Compound	Space group	Method	Result
La5 N1 S4	#166	r2SCAN	unit-cell volume (hexagonal axes, 30 atoms) 719.4 Å³
F7 In2 Tl3	#1	optB86b-vdW	volume of the conventional unit cell 236.3 Å³; number of formula units Z 1
Co5 In2 Ni1	#8	SevenNet-l3i5 (machine-learned potential)	conventional cell volume (16 atoms) 223.3 Å³
Be4 C1 N8 Si3	#5	r2SCAN	unit cell volume 258.2 Å³; number of formula units Z 2
S3 Sn2	#194	vdW-DF-cx	unit cell volume (10 atoms) 230.0 Å³
Cs1 Cu2 I3	#63	r2SCAN+SOC	conventional cell volume (24 atoms) 858.9 Å³
Ag1 Ca1 Sn2	#129	vdW-DF-cx	unit cell volume (Z = 2) 191.7 Å³
wurtzite ZnO	-	PBE+D3	volume of the conventional unit cell 49.08 Å³; number of formula units Z 2
Ba1 Fe2 O6 Ti1	#146	PBEsol	conventional cell volume (hexagonal axes) 344.9 Å³; number of formula units Z 3
B1 La3 Pb1	#221	r2SCAN	unit cell volume (Z = 1) 153.0 Å³; volume per atom 30.60 Å³
Cd1 Pt4 Th5	#55	r2SCAN	unit cell volume (Z = 2) 500.4 Å³
Br1 Cl1 Cs2	#225	PBE	conventional cell volume 648.7 Å³; number of formula units Z 4
Ag1 Bi1 S1 Se1	#156	r2SCAN+SOC	cell volume V 314.3 Å³; number of atoms in the cell 12
Ca1 In7 Pt2	#139	r2SCAN	volume of the unit cell 463.2 Å³; number of formula units Z 2
C1 N2 Nb2 Zr1	#139	HSE06	cell volume (Z = 2) 134.6 Å³
Pd1 Rh3	#139	CHGNet 0.3.0 (machine-learned potential)	conventional cell volume (8 atoms) 116.4 Å³